{"compound": "orthorhombic AgF2", "space_group": "Cmce", "method": "r2SCAN", "conduction-band density-of-states effective mass [m_e]": 9.1, "Nc at 300 K [per cm³]": 6.9e+20, "energy offset of the next same-spin conduction band [eV]": 4.25, "mh* [m_e]": 3.4, "density of states effective mass of holes [m_e]": 6.1, "300 K effective density of valence-band states NV [per cm³]": 3.8e+20}
{"compound": "monoclinic Br7Cs4Ga", "space_group": "C2", "method": "r²SCAN+rVV10", "conduction-band density-of-states effective mass [m_e]": 1.4, "Nc at 300 K [per cm³]": 4e+19, "splitting between the lowest and second-lowest conduction bands [eV]": 1.77, "mh* [m_e]": 30, "density of states effective mass of holes [m_e]": 16, "300 K effective density of valence-band states NV [per cm³]": 1.5e+21}
{"compound": "triclinic FeH2C8O8F12", "space_group": "P-1", "method": "r²SCAN+U+rVV10", "conduction-band density-of-states effective mass [m_e]": 15, "Nc at 300 K [per cm³]": 1.4e+21, "energy offset of the next same-spin conduction band [eV]": 0.00, "energy separation to the opposite-spin conduction band minimum [eV]": 0.01, "density of states effective mass of holes [m_e]": 11, "300 K effective density of valence-band states NV [per cm³]": 9.3e+20}
{"compound": "trigonal Cl6IrKNi", "space_group": "P312", "method": "r²SCAN+U+rVV10", "conduction-band density-of-states effective mass [m_e]": 11, "Nc at 300 K [per cm³]": 8.7e+20, "energy offset of the next same-spin conduction band [eV]": 0.00, "energy separation to the opposite-spin conduction band minimum [eV]": 0.22, "mh* [m_e]": 6.3, "density of states effective mass of holes [m_e]": 8.1}
{"compound": "orthorhombic F8SrTl2U", "space_group": "Pmmm", "method": "r²SCAN+U", "conduction-band density-of-states effective mass [m_e]": 33, "Nc at 300 K [per cm³]": 4.7e+21, "energy offset of the next same-spin conduction band [eV]": 0.00, "density of states effective mass of holes [m_e]": 17, "300 K effective density of valence-band states NV [per cm³]": 1.8e+21, "splitting between the top valence band and the next same-spin band [eV]": 0.20}
{"compound": "orthorhombic F8Mg2NiSr", "space_group": "Cmmm", "method": "r²SCAN+U", "conduction-band density-of-states effective mass [m_e]": 28, "Nc at 300 K [per cm³]": 3.6e+21, "energy offset of the next same-spin conduction band [eV]": 0.18, "mh* [m_e]": 23, "density of states effective mass of holes [m_e]": 15, "300 K effective density of valence-band states NV [per cm³]": 1.5e+21}
{"compound": "Ca3PuHf2N6", "space_group": "C2/m", "method": "r2SCAN", "conduction-band density-of-states effective mass [m_e]": 0.38, "Nc at 300 K [per cm³]": 5.9e+18, "energy offset of the next same-spin conduction band [eV]": 0.34, "energy separation to the opposite-spin conduction band minimum [eV]": 0.12, "mh* [m_e]": 0.49, "density of states effective mass of holes [m_e]": 1.0}
{"compound": "hexagonal NdO19Ta7", "space_group": "P-6c2", "method": "r2SCAN", "conduction-band density-of-states effective mass [m_e]": 6.7, "Nc at 300 K [per cm³]": 4.3e+20, "splitting between the lowest and second-lowest conduction bands [eV]": 0.00, "mh* [m_e]": 10, "density of states effective mass of holes [m_e]": 9.6, "300 K effective density of valence-band states NV [per cm³]": 7.4e+20}
{"compound": "monoclinic MgO6Pm2Ti", "space_group": "P21/c", "method": "r2SCAN", "conduction-band density-of-states effective mass [m_e]": 3.1, "Nc at 300 K [per cm³]": 1.4e+20, "splitting between the lowest and second-lowest conduction bands [eV]": 0.00, "mh* [m_e]": 3.4, "density of states effective mass of holes [m_e]": 4.7, "300 K effective density of valence-band states NV [per cm³]": 2.6e+20}
{"compound": "Sr2CaPbS4", "space_group": "P2/m", "method": "r²SCAN+rVV10", "conduction-band density-of-states effective mass [m_e]": 0.64, "Nc at 300 K [per cm³]": 1.3e+19, "splitting between the lowest and second-lowest conduction bands [eV]": 0.02, "mh* [m_e]": 0.76, "density of states effective mass of holes [m_e]": 0.82, "300 K effective density of valence-band states NV [per cm³]": 1.9e+19}
{"compound": "AgH3C5O3S", "space_group": "P-1", "method": "r2SCAN", "conduction-band density-of-states effective mass [m_e]": 5.5, "Nc at 300 K [per cm³]": 3.2e+20, "splitting between the lowest and second-lowest conduction bands [eV]": 0.77, "mh* [m_e]": 3.0, "density of states effective mass of holes [m_e]": 3.7, "300 K effective density of valence-band states NV [per cm³]": 1.8e+20}
{"compound": "tetragonal CuMnO6Sb", "space_group": "P42nm", "method": "r²SCAN+U", "conduction-band density-of-states effective mass [m_e]": 5.5, "Nc at 300 K [per cm³]": 3.2e+20, "energy offset of the next same-spin conduction band [eV]": 0.08, "mh* [m_e]": 1.7, "density of states effective mass of holes [m_e]": 1.6, "300 K effective density of valence-band states NV [per cm³]": 5.1e+19}
{"compound": "monoclinic NpPa2Rb2Se6", "space_group": "C2/m", "method": "r²SCAN+rVV10", "conduction-band density-of-states effective mass [m_e]": 1.8, "Nc at 300 K [per cm³]": 6.2e+19, "energy offset of the next same-spin conduction band [eV]": 0.10, "mh* [m_e]": 13, "density of states effective mass of holes [m_e]": 11, "300 K effective density of valence-band states NV [per cm³]": 8.7e+20}
{"compound": "defect chalcopyrite HgIn2Te4", "method": "r²SCAN+rVV10", "conduction-band density-of-states effective mass [m_e]": 0.11, "Nc at 300 K [per cm³]": 8.9e+17, "splitting between the lowest and second-lowest conduction bands [eV]": 0.69, "mh* [m_e]": 0.46, "density of states effective mass of holes [m_e]": 1.0, "300 K effective density of valence-band states NV [per cm³]": 2.6e+19}
{"compound": "rhombohedral Ba4Mn3O12Ti", "space_group": "R-3m", "method": "r²SCAN+U", "conduction-band density-of-states effective mass [m_e]": 27, "Nc at 300 K [per cm³]": 3.5e+21, "energy offset of the next same-spin conduction band [eV]": 0.00, "mh* [m_e]": 2.8, "density of states effective mass of holes [m_e]": 2.5, "300 K effective density of valence-band states NV [per cm³]": 1e+20}
{"compound": "orthorhombic Ca2Fe3LaO8", "space_group": "Pmc21", "method": "r²SCAN+U", "conduction-band density-of-states effective mass [m_e]": 12, "Nc at 300 K [per cm³]": 1.1e+21, "energy offset of the next same-spin conduction band [eV]": 0.00, "mh* [m_e]": 0.95, "density of states effective mass of holes [m_e]": 2.3, "300 K effective density of valence-band states NV [per cm³]": 8.9e+19}